Simulation summary

Hg2OS (P1) | r2SCAN+rVV10 | cell volume: 1662 Å³ | number of formula units Z: 20
Sr$_{2}$ScAlO$_{6}$ (Fm-3m) | r²SCAN | cell volume (Z = 4): 489.8 Å³
UCoAl (P-62m) | PET-OMat-S (machine-learned potential) | cell volume (Z = 3): 149.3 Å³
Cu$_{2}$ZnGeSe$_{3}$Te (Cm) | SevenNet-l3i5 (machine-learned potential) | cell volume: 381.1 Å³ | number of atoms in the cell: 16
Hf$_{2}$C (P-31m) | SG4 | cell volume (Z = 3): 142.2 Å³
ScCu$_{2}$InO$_{4}$ (P-3m1) | PET-OMat-S (machine-learned potential) | cell volume: 109.1 Å³ | number of formula units Z: 1
HfTiNbN$_{3}$ (P3m1) | GGA-PBEsol | cell volume: 62.47 Å³ | number of atoms in the cell: 6
TlAlO$_{2}$ (Ima2) | r2SCAN+rVV10 | cell volume (Z = 4): 236.0 Å³
CsCu$_{3}$S$_{2}$ (P-3m1) | HSE | cell volume: 173.7 Å³ | number of formula units Z: 1
InAl$_{2}$As$_{2}$Bi (Pm) | DFT-LDA | cell volume: 317.7 Å³ | number of atoms in the cell: 12 | volume per atom: 26.48 Å³
CsCrF3 (P4/mmm) | r2SCAN+U | cell volume (5 atoms): 80.45 Å³
antimony dioxide (C2/m) | BEEF-vdW | cell volume (24 atoms): 383.7 Å³
CdIn$_{2}$GeAs$_{4}$ (I-4) | r²SCAN | cell volume: 430.4 Å³ | number of atoms in the cell: 16
Cu2CdGeSe3S (Cm) | r2SCAN+rVV10 | cell volume: 350.2 Å³ | number of atoms in the cell: 16
half-Heusler LiAlSi | r²SCAN | cell volume (12 atoms): 207.0 Å³
ScRhZn4 (F-43m) | r²SCAN | cell volume (24 atoms): 344.1 Å³
Y$_{2}$Fe$_{14}$B (P4$_{2}$/mnm) | revPBE+D3 | cell volume (Z = 4): 875.2 Å³
YScAl$_{2}$O$_{6}$ (Pmc2$_{1}$) | GGA-PBE | cell volume: 200.2 Å³ | number of atoms in the cell: 20
LaCeNp$_{2}$O$_{6}$ (Pm) | r²SCAN | cell volume: 157.4 Å³ | number of formula units Z: 1 | volume per atom: 15.74 Å³
Ta$_{3}$Mn$_{3}$SiB$_{2}$ (P-62m) | r²SCAN | cell volume: 105.5 Å³ | number of atoms in the cell: 9
Bi2PbO5 (Cmc21) | MACE-MPA-0 (machine-learned potential) | cell volume (32 atoms): 542.8 Å³
ScAu$_{2}$ (I4/mmm) | revPBE | cell volume: 113.5 Å³ | number of formula units Z: 2 | volume per atom: 18.91 Å³
SnGe6Si (R3m) | HSE | cell volume (hexagonal axes): 576.6 Å³ | number of atoms in the cell: 24 | volume per atom: 24.02 Å³
beta-SrHN | PET-MAD-S 1.6 (machine-learned potential) | cell volume: 166.0 Å³ | number of formula units Z: 4 | volume per atom: 13.83 Å³
Ba$_{2}$TiHfO$_{6}$ (Fm-3m) | GGA-PBE | cell volume: 554.4 Å³ | number of formula units Z: 4 | volume per atom: 13.86 Å³
Ca$_{4}$Mg$_{3}$CoS$_{8}$ (Fmm2) | r²SCAN | cell volume: 1352 Å³ | number of formula units Z: 4 | volume per atom: 21.12 Å³
HfSnO$_{4}$ (P-42$_{1}$m) | BLYP | cell volume: 156.6 Å³ | number of atoms in the cell: 12
MgZn$_{2}$Al$_{2}$Si$_{3}$N$_{8}$ (Pm) | SevenNet-l3i5 (machine-learned potential) | cell volume (Z = 1): 171.2 Å³
SiGe$_{2}$P$_{4}$ (P2$_{1}$/m) | PET-MAD-S 1.6 (machine-learned potential) | cell volume (Z = 2): 321.9 Å³
CsK$_{2}$Au$_{3}$Sb$_{2}$ (R-3m) | r2SCAN+D3(BJ) | cell volume (hexagonal axes, Z = 3): 748.1 Å³
HfCuZn (P-6m2) | MACE-MPA-0 (machine-learned potential) | cell volume: 48.28 Å³ | number of formula units Z: 1
MnFeAl12 (Amm2) | GGA-PBE | cell volume (Z = 2): 425.6 Å³ | volume per atom: 15.20 Å³